Simulation summary

When PdNi4Cu4 (I4/mmm) is calculated with PBEsol+DMFT, the electronic heat capacity coefficient γ is 51.579 mJ/(mol K²).
When Y5SbP4 (R-3m) is calculated with DFT-r2SCAN, the energy above hull is 20 meV/atom, the cohesive energy is 5.43 eV/atom, the states at Fermi level is 0.15 per eV per atom, the unenhanced Sommerfeld coefficient is 3.5 mJ/(mol K²), the density is 4.75 g/cm³ and the formation energy with spin-orbit coupling is -1.759 eV/atom.
We ran DFT (LDA) on half-Heusler TaIrSn and found that its lowest optical phonon at the zone centre (negative if imaginary) is 163.2 cm⁻¹, its mean electronic relative permittivity is 18.70, its mean linear thermal expansion coefficient at 300 K is 5.375 10⁻⁶/K, its mean Grüneisen parameter at 300 K is 1.645, its heat capacity at constant pressure at 300 K is 71.73 J/(mol K) and its entropy at 298.15 K is 102.66 J/(mol K).
We ran DFT-r2SCAN on YCo2NiGa4 (R-3m) and found that its energy above hull is 84 meV/atom, its cohesive energy is 4.07 eV/atom, its states at Fermi level is 0.36 per eV per atom, its unenhanced Sommerfeld coefficient is 6.80 mJ/(mol K²) and its density is 7.48 g/cm³.
We ran DFT-r2SCAN on Zn2Si2SbAs3 (C2) and found that its vibrational entropy (50 K) is 28.0 J/(mol K), its vibrational entropy (100 K) is 83.2 J/(mol K), its vibrational entropy (200 K) is 179.2 J/(mol K), its vibrational entropy (298 K) is 248.0 J/(mol K), its vibrational entropy (600 K) is 380.0 J/(mol K) and its vibrational entropy (1000 K) is 480.8 J/(mol K).
We ran r2SCAN+rVV10 on SrPa2Se5 (I4/mcm) and found that its energy above hull is 20 meV/atom, its cohesive energy is 5.47 eV/atom, its states at Fermi level is 0.41 per eV per atom, its unenhanced Sommerfeld coefficient is 7.84 mJ/(mol K²), its density is 7.63 g/cm³ and its formation energy with spin-orbit coupling is -1.832 eV/atom.
When amorphous Zr4Cu alloy is calculated with DFT-r2SCAN (remark: a learned potential made the glass), the vibrational entropy at 300 K is 4.73 k_B per atom and the zero-point energy is 24.6 meV/atom.
When HfNiZn11 (C2/m) is calculated with DFT-r2SCAN, the energy above hull is 13 meV/atom, the cohesive energy is 2.25 eV/atom, the states at Fermi level is 0.27 per eV per atom, the unenhanced Sommerfeld coefficient is 8.2 mJ/(mol K²), the density is 8.67 g/cm³ and the formation energy with spin-orbit coupling is -0.161 eV/atom.
We ran DFT-r2SCAN on Y2NiIr (Fm-3m) and found that its energy above hull is 39 meV/atom, its cohesive energy is 5.64 eV/atom, its states at Fermi level is 0.53 per eV per atom, its unenhanced Sommerfeld coefficient is 5.00 mJ/(mol K²), its density is 9.09 g/cm³ and its formation energy with spin-orbit coupling is -0.619 eV/atom.
We ran DFT-PBEsol on W2FeB2 (Immm) and found that its lowest optical phonon at the zone centre (negative if imaginary) is 172.9 cm⁻¹, its mean linear thermal expansion coefficient at 300 K is 5.394 10⁻⁶/K, its mean Grüneisen parameter at 300 K is 1.817, its heat capacity at constant pressure at 300 K is 99.70 J/(mol K) and its entropy at 298.15 K is 103.20 J/(mol K).
When Hf2Ni3PdAl2 (P-4m2) is calculated with DFT-r2SCAN, the energy above hull is 38 meV/atom, the cohesive energy is 5.41 eV/atom, the states at Fermi level is 0.65 per eV per atom, the unenhanced Sommerfeld coefficient is 12.24 mJ/(mol K²), the density is 9.96 g/cm³ and the formation energy with spin-orbit coupling is -0.667 eV/atom.
We ran DFT-r2SCAN on Zr2Ti3Co4 (P21/c) and found that its energy above hull is 135 meV/atom, its cohesive energy is 5.13 eV/atom, its states at Fermi level is 0.80 per eV per atom, its unenhanced Sommerfeld coefficient is 16.92 mJ/(mol K²) and its density is 6.95 g/cm³.
We ran r2SCAN+rVV10 on YbOBr (P4/nmm) and found that its isochoric heat capacity (50 K) is 24.3 J/(mol K), its isochoric heat capacity (100 K) is 42.0 J/(mol K), its isochoric heat capacity (200 K) is 57.9 J/(mol K), its isochoric heat capacity (298 K) is 65.4 J/(mol K), its isochoric heat capacity (600 K) is 72.0 J/(mol K) and its isochoric heat capacity (1000 K) is 73.8 J/(mol K).
We ran DFT-r2SCAN on Ta5NbSb2 (P-4m2) and found that its energy above hull is 1 meV/atom, its cohesive energy is 6.61 eV/atom, its states at Fermi level is 0.30 per eV per atom, its unenhanced Sommerfeld coefficient is 5.68 mJ/(mol K²), its density is 14.07 g/cm³ and its formation energy with spin-orbit coupling is -0.202 eV/atom.
We ran DFT-r2SCAN on Ba2CaCu2ZnO6 (P4/mmm) and found that its vibrational entropy (50 K) is 28 J/(mol K), its vibrational entropy (100 K) is 95 J/(mol K), its vibrational entropy (200 K) is 221 J/(mol K), its vibrational entropy (298 K) is 316 J/(mol K), its vibrational entropy (600 K) is 506 J/(mol K) and its vibrational entropy (1000 K) is 655 J/(mol K).
When Zr3V4Fe2 (P-1) is calculated with DFT-r2SCAN, the energy above hull is 1 meV/atom, the cohesive energy is 5.08 eV/atom, the states at Fermi level is 0.79 per eV per atom, the unenhanced Sommerfeld coefficient is 16.83 mJ/(mol K²) and the density is 6.79 g/cm³.
We ran PBEsol+DMFT on Y2ZnFe3 (R-3m) and found that its electronic heat capacity coefficient γ is 72.72 mJ/(mol K²).
We ran DFT-r2SCAN on Sc2PdGa (P4/mmm) and found that its energy above hull is 3 meV/atom, its cohesive energy is 4.54 eV/atom, its states at Fermi level is 0.47 per eV per atom, its unenhanced Sommerfeld coefficient is 4.44 mJ/(mol K²) and its density is 6.03 g/cm³.
When Ni5Sb2 with 6 of 20 Ni atoms replaced by Fe is calculated with DFT-r2SCAN (remark: it fails the test of stability), the volume change on forming from the elements is -18.2 %, the heat of formation is -0.0348 eV/atom and the energy above competing phases is 0.16 eV/atom.
We ran DFT-r2SCAN on Sr5CaAg2 (Immm) and found that its energy above hull is 60 meV/atom, its cohesive energy is 2.20 eV/atom, its states at Fermi level is 0.76 per eV per atom, its unenhanced Sommerfeld coefficient is 14.24 mJ/(mol K²) and its density is 3.33 g/cm³.
When Y2Rh2In (Immm) is calculated with PBEsol+DMFT, the electronic heat capacity coefficient γ is 7.705 mJ/(mol K²).
When Ca4Pd3 (R-3m) is calculated with DFT-r2SCAN, the energy above hull is 34 meV/atom, the cohesive energy is 3.55 eV/atom, the states at Fermi level is 0.44 per eV per atom, the unenhanced Sommerfeld coefficient is 7.28 mJ/(mol K²) and the density is 4.61 g/cm³.
When Pd3Au (I4/mmm) (-2.25% biaxial strain in the (100) plane) is calculated with PBEsol+DMFT, the electronic heat capacity coefficient γ is 14.928 mJ/(mol K²).
When Pt2As (P63/mmc) is calculated with DFT-r2SCAN, the energy above hull is 29 meV/atom, the cohesive energy is 5.02 eV/atom, the states at Fermi level is 0.31 per eV per atom, the unenhanced Sommerfeld coefficient is 2.19 mJ/(mol K²), the density is 15.09 g/cm³ and the formation energy with spin-orbit coupling is -0.246 eV/atom.